First-principles data

Compound	Symmetry	Method	Remark	Magnetic moment per formula unit [μB]
URuGa intermetallic	P-62m	r²SCAN	-	1.95
vanadium tin sulfide (VSnS4)	P2/m	PBE+D3(BJ)	another spin order may be lower	0.75